Computed values

crystal & space group & case & method & remark & result \\
\hline
O11P2W2 & Pnma & F-for-O substitution, direct coordinates 0.49 0.25 0.11, Wyckoff symbol 4c & r2SCAN with HSE06 band edges & further charges may be stable & 0–0 transition energy for hole capture starting from charge state 0 3.06 eV; Franck-Condon shift d_FC for capture of a hole by a center of charge 0 0.72 eV; ⟨ħω⟩ (h⁺ capture, initial q = 0) 106 meV; S (Huang–Rhys, lower bound) for h⁺ capture at q = 0 6.8; classical barrier for nonradiative hole capture in charge state 0 1.90 eV; PL peak position for radiative hole capture by the 0 charge state 2.34 eV \\
B4Mg11N12Sc & Cm & near configuration & r²SCAN & - & shortest Sc···Sc pair distance d_min 3.057 Å \\
CuAl0.5B0.5Se2 & I-42d & random alloy & r²SCAN & - & mean first-shell distance R for Al–Se pairs 2.39 Å; mean first-shell distance R for B–Se pairs 2.11 Å \\
MgPt2 & I41/amd & neutral Pt vacancy (next to 6 Mg and 6 Pt), 24-atom cell, Mg-rich & r²SCAN & - & energy of formation 1.08 eV \\
MnRhO2(SeO3) & P21/c & - & HSE06+D3 & - & volumetric mass density 5.93 g/cm^3 \\
Ba2CuO6U & I4/m & - & r²SCAN & - & ω_max 729 1/cm; phonon band centre 262 1/cm; Debye temperature from the mean phonon frequency 502 K; largest gap in the vibrational density of states (VDOS) 12 1/cm; zero-point energy 48.6 meV atom⁻¹; specific heat at constant volume at 298 K 0.315 kJ/(kg K) \\
AgNa2Sb & Cmcm & 300 K & r2SCAN+rVV10 & - & ω at 50% κ_ph accumulation 32 1/cm; ω at 90% κ_ph accumulation 97 1/cm \\
BiSF & P3m1 & - & r2SCAN+D3(BJ) & - & volumetric mass density 7.162 g/cm^3; average nearest-neighbor distance ⟨d_NN⟩ 2.531 Å; unit-cell parameter a 4.009 Å; lattice constant c 4.331 Å; shortest distance between bismuth and a neighbouring atom 2.422 Å \\
CuPd2Ti3 & Cmmm & - & r²SCAN & - & Ti–Cu nearest-neighbor distance 2.74 Å; Ti–Pd nearest-neighbor distance 2.74 Å \\
Al2GaV3Zn6 & C2/m & P = 2 GPa & PET-OMAD-S (machine-learned potential) & - & lowest Γ-point phonon frequency excluding acoustic modes (imaginary reported as negative) 119.3 1/cm \\
LiPbCeBr6 & P-31c & - & r2SCAN+U & - & electric field gradient V_zz at Br 13.6 ×10²¹ V/m²; EFG asymmetry (Br) 0.75; Br quadrupolar coupling constant C_Q (absolute value) 102 MHz; Br NQR frequency ν_NQR (highest line) 55.4 MHz \\
Cu2MgSe4Si & Pmn21 & antisite Mg on the Si sublattice, Δμ at the growth limit of lowest defect ΔH_f & r2SCAN with HSE06 band edges & - & E_form at the VBM (q = 0) 2.65 eV; E_form at the VBM (q = -1) 2.75 eV; E_form at the VBM (q = -2) 3.23 eV \\